Crystal, Symmetry, Theory, Result
CaGa2Al2, P4/nmm, r2SCAN, energy above the ground-state hull 41 meV per atom; energy of cohesion 3.35 eV per atom; D(EF) 0.21 per eV per atom; γ_band 2.45 mJ/(mol K²); ρ 3.86 g/cm3
Hf2Ni2Cu3, C2/m, r2SCAN, energy above the ground-state hull 46 meV per atom; energy of cohesion 5.10 eV per atom; D(EF) 0.60 per eV per atom; γ_band 9.87 mJ/(mol K²); ρ 11.27 g/cm3; formation energy with SOC -0.283 eV per atom
MgVPd2, P4/mmm, r2SCAN, energy above the ground-state hull 48 meV per atom; energy of cohesion 4.09 eV per atom; D(EF) 0.50 per eV per atom; γ_band 4.68 mJ/(mol K²); ρ 7.89 g/cm3
Nb11Ru, Immm, r2SCAN, energy above the ground-state hull 6 meV per atom; energy of cohesion 6.51 eV per atom; D(EF) 1.05 per eV per atom; γ_band 29.8 mJ/(mol K²); ρ 8.86 g/cm3
MnFeRh14, P4/mmm, r2SCAN, energy above the ground-state hull 23 meV per atom; energy of cohesion 5.33 eV per atom; D(EF) 1.13 per eV per atom; γ_band 42.7 mJ/(mol K²); ρ 11.78 g/cm3
MgZrCoRh, F-43m, r2SCAN, energy above the ground-state hull 62 meV per atom; energy of cohesion 4.85 eV per atom; D(EF) 0.39 per eV per atom; γ_band 3.64 mJ/(mol K²); ρ 7.36 g/cm3
Sc4Pd2Cu, R-3m, r2SCAN, energy above the ground-state hull 78 meV per atom; energy of cohesion 4.57 eV per atom; D(EF) 0.70 per eV per atom; γ_band 11.55 mJ/(mol K²); ρ 5.55 g/cm3
PrPd2As2, I4/mmm, r2SCAN, energy above the ground-state hull 28 meV per atom; D(EF) 0.28 per eV per atom; γ_band 3.35 mJ/(mol K²); ρ 8.68 g/cm3
Ti2Ta2Rh, I4/mmm, r2SCAN, energy above the ground-state hull 53 meV per atom; energy of cohesion 6.50 eV per atom; D(EF) 0.98 per eV per atom; γ_band 11.50 mJ/(mol K²); ρ 11.37 g/cm3; formation energy with SOC -0.356 eV per atom
BaPt4Al6, P-6m2, r2SCAN, energy above the ground-state hull 47 meV per atom; energy of cohesion 5.18 eV per atom; D(EF) 0.34 per eV per atom; γ_band 8.8 mJ/(mol K²); ρ 9.28 g/cm3; formation energy with SOC -0.959 eV per atom
Y2FeRuSi2, P-4m2, r2SCAN, energy above the ground-state hull 72 meV per atom; energy of cohesion 5.45 eV per atom; D(EF) 0.47 per eV per atom; γ_band 6.66 mJ/(mol K²); ρ 5.83 g/cm3
Y10Ga3As3, P-62m, r2SCAN, energy above the ground-state hull 32 meV per atom; energy of cohesion 4.60 eV per atom; D(EF) 0.40 per eV per atom; γ_band 15.0 mJ/(mol K²); ρ 5.45 g/cm3